[r²SCAN+rVV10 shifted to the HSE06 gap] Sc2 Te6 Tl3 Y1 in C2/m: theoretical blueshift of the absorption onset from the bandgap = 1.10 eV, threshold energy for direct absorption of 10 per micrometer = 2.31 eV, optical absorption coefficient for vertical transitions at a wavelength of 589 nm = 2.1 per μm, theoretical maximum power conversion efficiency of a 0.5 μm thick solar cell from direct absorption = 8.1 %
[r²SCAN+U+rVV10 shifted to the HSE06 gap] (NH4)2MnCl6 in I4/m: theoretical blueshift of the absorption onset from the bandgap = 0.49 eV, threshold energy for direct absorption of 10 per micrometer = 2.64 eV, optical absorption coefficient for vertical transitions at a wavelength of 589 nm = 0.16 per μm, theoretical maximum power conversion efficiency of a 0.5 μm thick solar cell from direct absorption = 13.5 %
[r²SCAN shifted to the HSE06 gap + SOC] Br5 In1 Pb2 in P21/c: theoretical blueshift of the absorption onset from the bandgap = 0.06 eV, threshold energy for direct absorption of 10 per micrometer = 2.90 eV, optical absorption coefficient for vertical transitions at a wavelength of 589 nm = 0.00 per μm, theoretical maximum power conversion efficiency of a 0.5 μm thick solar cell from direct absorption = 9.1 %
[r²SCAN shifted to the HSE06 gap] La2 Mn1 O2 Se2 in Cmc21: theoretical blueshift of the absorption onset from the bandgap = 0.20 eV, threshold energy for direct absorption of 10 per micrometer = 2.99 eV, optical absorption coefficient for vertical transitions at a wavelength of 589 nm = 0.00 per μm, theoretical maximum power conversion efficiency of a 0.5 μm thick solar cell from direct absorption = 6.6 %
[r²SCAN shifted to the HSE06 gap] N1 O2 Sr1 Ta1 in Pmc21: theoretical blueshift of the absorption onset from the bandgap = 0.42 eV, threshold energy for direct absorption of 10 per micrometer = 3.81 eV, optical absorption coefficient for vertical transitions at a wavelength of 589 nm = 0.00 per μm, theoretical maximum power conversion efficiency of a 0.5 μm thick solar cell from direct absorption = 9.0 %
[r²SCAN+U+rVV10 shifted to the HSE06 gap] Cl6 Pb2 V1 in R-3: theoretical blueshift of the absorption onset from the bandgap = 0.54 eV, threshold energy for direct absorption of 10 per micrometer = 5.17 eV, optical absorption coefficient for vertical transitions at a wavelength of 589 nm = 0.00 per μm, theoretical maximum power conversion efficiency of a 0.5 μm thick solar cell from direct absorption = 5.0 %
[r²SCAN+U shifted to the HSE06 gap] Fe1 O5 Ti2 in Cmcm: theoretical blueshift of the absorption onset from the bandgap = 0.06 eV, threshold energy for direct absorption of 10 per micrometer = 3.97 eV, optical absorption coefficient for vertical transitions at a wavelength of 589 nm = 1.9 per μm, theoretical maximum power conversion efficiency of a 0.5 μm thick solar cell from direct absorption = 20.3 %
[r²SCAN shifted to the HSE06 gap + SOC] Bi1 H1 Sr2 in P4/nmm: theoretical blueshift of the absorption onset from the bandgap = 0.43 eV, threshold energy for direct absorption of 10 per micrometer = 2.14 eV, optical absorption coefficient for vertical transitions at a wavelength of 589 nm = 8.8 per μm, theoretical maximum power conversion efficiency of a 0.5 μm thick solar cell from direct absorption = 17.7 %